1. LiCo$_4$PBi$_2$ in No. 123: DFT-PBE (remark: doubtful) total spin moment 0.08 μB per formula unit
2. ZnNiTb in No. 63: DFT-r2SCAN (remark: 4f moments left out) net moment 0.00 μB/formula unit
3. CuCr$_2$O$_4$ (cupric chromite) in No. 141: r2SCAN+rVV10 magnetic moment 0.00 μB per formula unit
4. Zr6Rh2Pd in I4/mcm: DFT-r2SCAN net moment 0.00 μB/formula unit
5. TlAgBa$_4$I$_2$ in No. 10: r2SCAN+rVV10 magnetic moment 0.63 μB per formula unit
6. Al$_{14}$Ba$_{12}$O$_{33}$ in No. 1: DFT-r2SCAN total magnetic moment 0.00 μB per formula unit
7. Bi$_2$PbNa in No. 123: r2SCAN+rVV10 magnetic moment 0.00 μB/formula unit
8. ZnPt$_3$Ti$_2$ in No. 12: DFT-r2SCAN magnetic moment 0.00 μB/formula unit
9. PbPdLi$_2$ in No. 216: DFT-r2SCAN net magnetic moment per formula unit 0.00 μB
10. InIr$_3$Ni$_2$Ba$_4$ in No. 10: DFT-r2SCAN net magnetic moment 0.00 μB per formula unit
11. Na2Be3Al2F14 in P21: r2SCAN+rVV10 net moment 0.00 μB per formula unit
12. MoMnN$_2$ in No. 194: DFT-r2SCAN (remark: other calculations of this phase find no net moment) net magnetic moment 2.64 μB per formula unit
13. Zn$_3$O$_2$S in No. 36: r2SCAN+rVV10 magnetic moment 0.00 μB per formula unit
14. K2WBr4F2 in C2/m: r2SCAN+U+rVV10 magnetic moment 0.00 μB/formula unit
15. LuTeI in No. 156: r2SCAN+rVV10 net magnetic moment 0.00 μB/formula unit
16. RuLaCa$_2$O$_6$ in No. 148: DFT (LDA) (remark: another spin order may be lower) net moment 3.0 μB per formula unit
17. RuGe$_2$ in No. 12: DFT-PBEsol net magnetic moment 0.00 μB per formula unit
18. RhCu$_3$N in No. 221: DFT (LDA) total magnetic moment 0.00 μB per formula unit
19. Sn4V16O47Se in P1: DFT-r2SCAN magnetic moment 0.00 μB per formula unit
20. PdCoPt in No. 156: DFT (LDA) (remark: other calculations of this phase find no net moment) total magnetic moment 2.59 μB/formula unit
21. MoV$_2$TaS$_6$ in No. 146: MS2 (remark: not the ground state; doubtful) total spin moment 3.15 μB per formula unit
22. ZrMn$_2$Ba$_3$O$_9$ in No. 194: r2SCAN+U net moment 0.00 μB per formula unit
23. Cu$_3$PtCo$_3$ in No. 160: DFT-r2SCAN (remark: another spin order may be lower) net magnetic moment 5.67 μB/formula unit
24. IrFeMg in No. 129: DFT-r2SCAN (remark: the magnetic order is undecided) net magnetic moment 3.47 μB per formula unit
25. samarium palladium germanide SmPd2Ge in Pnma: DFT-r2SCAN (remark: 4f moments left out) net moment 0.00 μB/formula unit
26. TaSiTeI$_7$ in No. 12: r2SCAN+D4 total magnetic moment 0.00 μB per formula unit
27. CuUKTe$_3$ in No. 63: DFT-PBEsol (remark: other calculations of this phase find no net moment) magnetic moment 2.00 μB per formula unit
28. FeLa$_2$MgS$_6$ in No. 148: rMS-RPBEl (remark: another spin order may be lower) total magnetic moment per formula unit 1.86 μB
29. TaSbO$_5$ in No. 13: DFT-HSE06 total spin moment per formula unit 0.00 μB
30. Ca2Y3H13 in C2/m: DFT-r2SCAN net moment 0.00 μB per formula unit
31. Ge$_2$Te$_3$ in No. 162: vdW-DF3-opt2 net moment 0.00 μB/formula unit
32. Al$_8$Ga$_8$Mg$_6$GdLiO$_{32}$ in No. 1: DFT-r2SCAN (remark: the magnetic order is undecided) magnetic moment per formula unit 7.00 μB